When the (001) Pd6NiIn5 surface (Immm) (film thickness 12.9 Å) is calculated with r2SCAN, the WF is 4.42 eV. We ran r2SCAN on Sr2CaAmO6 (P2_1/c) and found that its nearest-neighbour Am–O distance is 2.05 Å, its nearest-neighbour Ca–O distance is 2.31 Å and its nearest-neighbour Sr–O distance is 2.49 Å. We ran r2SCAN+rVV10 with HSE06 band edges on the As vacancy (VAs) in ordered In0.5Al0.5As (R3m) (3a (0, 0, 0.62), allowed μi giving the lowest defect ΔHf) and found that its formation energy with the Fermi level at midgap is 1.83 eV. We ran PBEsol on Mn4Sb2AsP (P-3m1) and found that its elastic constant C13 is 97.28 GPa, its elastic constant C33 is 101.9 GPa, its elastic constant C44 is 78.95 GPa, its max. atomic spin moment ms is 2.752 μ_B, its Poisson's ratio (Hill) is 0.356 and its longitudinal wave velocity of the polycrystalline aggregate is 4.344 km s⁻¹. As measured, SiO2 (P3221) has a mean surface energy of 0.78 J/m² (quartz, powder). We ran r2SCAN+rVV10 on low quartz (silica) (remark: with most of the surface rearranged) and found that its weighted surface energy γ̄ (Wulff shape) is 1.38 J m-2, its Wulff area ratio A_{hkl}/A_total for the dominant form is 99 %, its degree of flatness of the equilibrium particle shape is 1.11, its equilibrium crystal shape (ECS) elongation is 1, its sphericity (Wulff construction) is 0.81 and its ΔEf (5 nm particle) is -2.898 eV atom⁻¹. When YIr2In7 (I4/mmm) is calculated with r2SCAN, the Y 4d projected DOS at the Fermi level (states/eV per Y atom) is 0.70, the Ir 5d projected DOS at the Fermi level (states/eV per Ir atom) is 0.62, the In 5s projected DOS at the Fermi level (states/eV per In atom) is 0.047 and the In 5p projected DOS at the Fermi level (states/eV per In atom) is 0.31. When Ba4AuO (P21/m) is calculated with r2SCAN, the theoretical band gap including spin-orbit coupling is 0.00 eV. We ran r2SCAN on Sr3Pt2Al9 (Immm) and found that its formation energy per atom is -0.53 eV atom⁻¹. We ran r2SCAN+rVV10 on P63mc BeO(10-10) on Fm-3m SrO(100) and found that its work of separation per unit area is 0.801 J m-2, its shortest interatomic distance across the interface is 1.64 Å and its interface dipole is 2.29 eV. When Y6Bi3As2Te (C2/m) is calculated with r2SCAN+rVV10, the average atomic basin volume of yttrium from Bader analysis is 16.7 Å³, the average atomic basin volume of bismuth from Bader analysis is 42.7 Å³, the average atomic basin volume of arsenic from Bader analysis is 36.1 Å³ and the average atomic basin volume of tellurium from Bader analysis is 40.1 Å³. When Cr3Ge (Fm-3m) is calculated with TASK, the near-Fermi-level density of states (DOS, window half-width ≈ 0.2 eV) is 0.722 states/eV per atom, the avg. Fermi velocity vF is 2.964 10⁵ m/s, the spin polarization ratio near the Fermi energy is 8.91 % and the max. atomic spin moment ms is 3.252 μ_B. We ran r2SCAN+rVV10 on amorphous Hf84Zr16 oxide (remark: a learned potential made the glass) and found that its mass density is 8.85 g cm⁻³.